antifluorite Rb2S by vdW-DF-cx => computed min. direct gap 2.46 eV
H5As3O10 in P-1 by r2SCAN+rVV10 => formation energy relative to the convex hull 0.0 meV per atom, E_coh 3.94 eV atom⁻¹, crystallographic density Dx 3.63 g cm⁻³
InYSe3 in R3m, 2D sheet, number of layers: 1 by HISS => computed minimum direct band gap 1.448 eV
PI3 in P6_3 by r2SCAN+rVV10 => VB1–VB2 splitting 0.00 eV
calcite-type VBO3 by r2SCAN+U => E_f -2.64 eV atom⁻¹
C7H4O6Ru in P21/c by r2SCAN+rVV10 => formation energy relative to the convex hull 224 meV per atom, E_coh 5.43 eV atom⁻¹, crystallographic density Dx 2.18 g cm⁻³
Ag3Cr2TiSe6 in C2/m by r²SCAN => electron occupation of the 4d subshell per silver atom 9.8, Ag 4d-band center vs. EF (occupied states) -4.60 eV, electron occupation of the 3d subshell per chromium atom 4.7, Cr 3d-band center vs. EF (occupied states) -2.85 eV, electron occupation of the 3d subshell per titanium atom 2.6, Ti 3d-band center vs. EF (occupied states) -2.45 eV
Cs2PoI6 in Fm-3m by r2SCAN+rVV10 => bulk/shear modulus ratio 1.88, longitudinal wave velocity 2.15 km/s, S-wave velocity VS 1.20 km/s, average sound velocity 1.34 km/s, Debye temperature 112 K, κL,min 0.20 W/mK
CdMgSi2P4 (101) surface in I-4, outermost layer a half layer of Cd, subsurface P by r²SCAN => work function 4.97 eV
PdNi in Cmcm by r²SCAN => bare conduction-electron plasma energy Ep 5.47 eV, lowest principal unscreened plasma frequency 5.01 eV, position of the lowest plasmon resonance 23.78 eV, −ε′/ε″ (633 nm) 0.55, absorptance averaged over the solar spectrum in the opaque limit 29 %, luminous transmittance T_lum for a 10 nm thin film 20 %
Al8Ga4AuPtLa2 in I4/mmm by r²SCAN => V/N 19.1 Å3/atom
PtPdFe4 in F-43m by r²SCAN => d ln μ/d ln V of the magnetic moment μ 0.48, bulk modulus (K) 188 GPa
EuNi5As3 in Cmcm, (021) surface, ending in half a plane of Ni over Eu by r²SCAN => E_surf 1.37 J/m^2
InAg5Ba6 in Immm by r²SCAN => average interband contribution to Im(ε) in the 800–2500 nm range 22
Ni3Sn-type InTi3, Sc_{Ti} center, 1 of 18 replaced by r2SCAN+rVV10 => energy of substitution 0.14 eV
hexagonal BN(0001)/cubic AlSb(110) by r2SCAN+rVV10 => work per unit area to separate the interface into two free surfaces 0.222 J/m^2, shortest distance across the interface 3.59 Å, potential step due to the interface dipole -0.227 eV